First-principles data

* tetragonal ZrIrIn₅ (space group P4/mmm, no. 123): r²SCAN absorptive part of the interband relative permittivity at 0.5 eV 28, absorptive part of the interband relative permittivity at 0.75 eV 23, absorptive part of the interband relative permittivity at 1 eV 28, absorptive part of the interband relative permittivity at 1.25 eV 24, absorptive part of the interband relative permittivity at 1.5 eV 19, absorptive part of the interband relative permittivity at 2 eV 21
* orthorhombic YGe₂ (space group Cmcm, no. 63): r²SCAN absorptive part of the interband relative permittivity at 0.5 eV 52, absorptive part of the interband relative permittivity at 0.75 eV 32, absorptive part of the interband relative permittivity at 1 eV 20, absorptive part of the interband relative permittivity at 1.25 eV 20, absorptive part of the interband relative permittivity at 1.5 eV 19, absorptive part of the interband relative permittivity at 2 eV 13